{"formula": "hexagonal Mg1 O3 Pd1", "sg": "P6₃/mmc, no. 194", "xc": "r²SCAN", "E_f [eV atom⁻¹]": -1.14}
{"formula": "monoclinic Ca3 Mg2 Sb4", "sg": "C2/m, no. 12", "xc": "r2SCAN+rVV10", "E_f [eV atom⁻¹]": -0.92}
{"formula": "rhombohedral Cu1 O3 Pr1", "sg": "R-3c, no. 167", "xc": "r2SCAN+U", "E_f [eV atom⁻¹]": -2.21}
{"formula": "ilmenite-type magnesium metasilicate", "xc": "vdW-DF2", "E_f [eV atom⁻¹]": -2.87, "measured": "formation enthalpy = -1509 kJ/mol (akimotoite, 298 K)"}
{"formula": "orthorhombic Ca1 Mn2 O4", "sg": "Pbcm, no. 57", "xc": "revTPSS", "E_f [eV atom⁻¹]": -2.17}
{"formula": "C6H4F2", "sg": "P21/c", "xc": "r2SCAN+rVV10", "E_f [eV atom⁻¹]": -0.36}
{"formula": "trigonal Li2 Mn3 O6 Si1", "sg": "P31m, no. 157", "xc": "r2SCAN+U", "E_f [eV atom⁻¹]": -2.35}
{"formula": "Ti3Nb2C3N2", "sg": "R3m", "xc": "r²SCAN", "E_f [eV atom⁻¹]": -1.25}